Calculated properties

Q: What does DFT-PBEsol give for V8Au in I4/mmm (+2% isotropic strain within the (001) plane)?
A: The lowest optical phonon frequency at Γ (imaginary shown as negative) is 105.8 cm^-1.

Task: estimate the DFT-PBEsol result for CuRh2Al4 in Cmmm.
Answer: lowest optical phonon frequency at Γ (imaginary shown as negative) 126.2 cm^-1, dimensionless electron–phonon coupling λ_el-ph 0.568 and electron mean free path at 300 K 7.000 nm

Task: estimate the rigid-ion Morse (force field) result for Ba2ZrSnO6 in P4/mmm.
Answer: lowest optical phonon frequency at Γ (imaginary shown as negative) 96.55 cm^-1

Task: estimate the DFT-HSE06 result for CsNaOsO4 in I-4.
Answer: lowest optical phonon frequency at Γ (imaginary shown as negative) 66.28 cm^-1

Task: estimate the MACE-MPA-0 (machine-learned potential) result for Al2In2N2PAs in Pmm2 (-1% isotropic strain within the (100) plane) (remark: doubtful: it relaxed to a cell whose proportions differ from the given one's by over 8%).
Answer: lowest optical phonon frequency at Γ (imaginary shown as negative) 68.17 cm^-1

Q: What does DFT-PBEsol give for Cd3Zn2Te5 in I-4m2?
A: The lowest optical phonon frequency at Γ (imaginary shown as negative) is 30.50 cm^-1.

Task: estimate the DFT-PBEsol result for In7AlAs8 in R3m.
Answer: lowest optical phonon frequency at Γ (imaginary shown as negative) 22.48 cm^-1, average lattice thermal conductivity at 300 K 14.47 W m-1 K-1, lattice contribution to the thermal conductivity normal to the c axis at 300 K 15.61 W m-1 K-1, κ_L along the c axis at 300 K 12.19 W m-1 K-1 and directionally averaged lattice thermal conductivity at 300 K without isotope scattering 14.49 W m-1 K-1

Q: What does DFT-r2SCAN give for CdB2GeO6 in R-3 (cell parameters taken from MgB2GeO6)?
A: The lowest optical phonon frequency at Γ (imaginary shown as negative) is 167.3 cm^-1, the mean high-frequency relative permittivity is 3.377, the mean long-wavelength refractive index is 1.838 and the n_e − n_o is -0.106.

Q: What does optPBE-vdW give for cubic antiperovskite Ca3SnO ((110) plane strained biaxially by +2.25%, remaining dimensions unchanged)?
A: The lowest optical phonon frequency at Γ (imaginary shown as negative) is 96.15 cm^-1.

Q: What does PET-OMat-S (machine-learned potential) give for In2GaSb3 in P3m1?
A: The lowest optical phonon frequency at Γ (imaginary shown as negative) is 24.96 cm^-1, the average lattice thermal conductivity at 300 K is 8.326 W m-1 K-1, the lattice contribution to the thermal conductivity normal to the c axis at 300 K is 8.460 W m-1 K-1, the κ_L along the c axis at 300 K is 8.058 W m-1 K-1 and the directionally averaged lattice thermal conductivity at 300 K without isotope scattering is 8.375 W m-1 K-1.

Task: estimate the r2SCAN+D3(BJ) result for KAuSe2 in P4/mbm.
Answer: lowest optical phonon frequency at Γ (imaginary shown as negative) 23.46 cm^-1

Q: What does DFT-PBEsol give for LiIn2SbTe2 in I-4m2 (+0.75% biaxial strain in the (110) plane)?
A: The lowest optical phonon frequency at Γ (imaginary shown as negative) is 35.90 cm^-1.

Q: What does DFT-PBEsol give for In5AlP4As2 in P3m1?
A: The lowest optical phonon frequency at Γ (imaginary shown as negative) is 31.32 cm^-1.

Q: What does DFT-r2SCAN give for Na2TlInF6 in R3?
A: The lowest optical phonon frequency at Γ (imaginary shown as negative) is 51.68 cm^-1, the mean high-frequency relative permittivity is 2.358, the mean long-wavelength refractive index is 1.536 and the n_e − n_o is -0.009.

Q: What does DFT-PBEsol give for Ni2In2Sb in P-3m1 (cell parameters taken from Au2In2Sb)?
A: The lowest optical phonon frequency at Γ (imaginary shown as negative) is 22.81 cm^-1.

Q: What does PET-OMat-S+D3(BJ) (machine-learned potential) give for Mn2CoAl in F-43m (-1.5% isotropic strain within the (110) plane)?
A: The lowest optical phonon frequency at Γ (imaginary shown as negative) is 245.5 cm^-1.

Task: estimate the DFT-PBEsol result for MgCdZn3S5 in R3m (+1% isotropic strain within the (0001) plane).
Answer: lowest optical phonon frequency at Γ (imaginary shown as negative) 34.28 cm^-1, mean high-frequency relative permittivity 5.713, mean long-wavelength refractive index 2.390 and n_e − n_o -0.032

Q: What does DFT-r2SCAN give for ScZrTi2Sb2 in I4mm?
A: The lowest optical phonon frequency at Γ (imaginary shown as negative) is 97.82 cm^-1.

Q: What does DFT-r2SCAN give for Cd4HgO5 in I4/m?
A: The lowest optical phonon frequency at Γ (imaginary shown as negative) is 84.04 cm^-1.

Task: estimate the vdW-DF-C09 result for 1T-NbSe2 (strained +1.8% in shear between [11-20] and [0001]).
Answer: lowest optical phonon frequency at Γ (imaginary shown as negative) 146.5 cm^-1

Q: What does DFT-PBEsol give for AgIn2Sn in P4mm?
A: The lowest optical phonon frequency at Γ (imaginary shown as negative) is 23.55 cm^-1.

Task: estimate the DFT-r2SCAN result for SrCu2SiSSe3 in P1.
Answer: lowest optical phonon frequency at Γ (imaginary shown as negative) 41.66 cm^-1, mean high-frequency relative permittivity 6.514 and mean long-wavelength refractive index 2.552

Task: estimate the DFT-PBEsol result for RbCsSc2Te4 in P-6m2.
Answer: lowest optical phonon frequency at Γ (imaginary shown as negative) 32.06 cm^-1

Q: What does PET-OMAD-S+D3(BJ) (machine-learned potential) give for Mg2Al2Te4Se in P-3m1 (-1% axial strain in the [1-100] direction)?
A: The lowest optical phonon frequency at Γ (imaginary shown as negative) is 29.23 cm^-1.